Calculated properties

Q: What does r2SCAN give for Y2MgCu2 intermetallic in C2/c?
A: The interband part of Im ε(ω) at a photon energy of 0.5 eV is 95, the interband part of Im ε(ω) at a photon energy of 0.75 eV is 56, the interband part of Im ε(ω) at a photon energy of 1 eV is 40, the interband part of Im ε(ω) at a photon energy of 1.25 eV is 31, the interband part of Im ε(ω) at a photon energy of 1.5 eV is 23 and the interband part of Im ε(ω) at a photon energy of 2 eV is 11.

Q: What does r²SCAN+rVV10 give for La2GeP in Cmcm?
A: The interband part of Im ε(ω) at a photon energy of 3 eV is 12 and the interband part of Im ε(ω) at a photon energy of 5 eV is 7.2.

Task: estimate the r2SCAN result for La2Ni4Ge3Sb in P-4m2.
Answer: interband part of Im ε(ω) at a photon energy of 0.5 eV 61, interband part of Im ε(ω) at a photon energy of 0.75 eV 33, interband part of Im ε(ω) at a photon energy of 1 eV 22, interband part of Im ε(ω) at a photon energy of 1.25 eV 20, interband part of Im ε(ω) at a photon energy of 1.5 eV 15 and interband part of Im ε(ω) at a photon energy of 2 eV 14

Q: What does r2SCAN give for La3Cu4P4O2 in I4/mmm?
A: The interband part of Im ε(ω) at a photon energy of 3 eV is 13 and the interband part of Im ε(ω) at a photon energy of 5 eV is 6.0.

Task: estimate the r2SCAN result for Ba2RhCu3Sb4 in P-4m2.
Answer: interband part of Im ε(ω) at a photon energy of 0.5 eV 85, interband part of Im ε(ω) at a photon energy of 0.75 eV 45, interband part of Im ε(ω) at a photon energy of 1 eV 25, interband part of Im ε(ω) at a photon energy of 1.25 eV 14, interband part of Im ε(ω) at a photon energy of 1.5 eV 11 and interband part of Im ε(ω) at a photon energy of 2 eV 7.3

Q: What does r2SCAN give for tetragonal Cu3SnS4?
A: The interband part of Im ε(ω) at a photon energy of 3 eV is 3.6 and the interband part of Im ε(ω) at a photon energy of 5 eV is 6.9.

Task: estimate the r2SCAN result for yttrium palladium platinum silicide (YPdPtSi2) in P4/nmm.
Answer: interband part of Im ε(ω) at a photon energy of 3 eV 9.4 and interband part of Im ε(ω) at a photon energy of 5 eV 7.9

Q: What does r2SCAN give for La2Ni2Zn intermetallic in Immm?
A: The interband part of Im ε(ω) at a photon energy of 3 eV is 15 and the interband part of Im ε(ω) at a photon energy of 5 eV is 4.9.